r²SCAN predicts that Tb2Ni12P7 in No. 174 has a density of electronic states at εF of 0.47 per eV per atom.
r²SCAN gives CoSi on AlAs(001) an interface energy per unit area of 1.87 J/m2.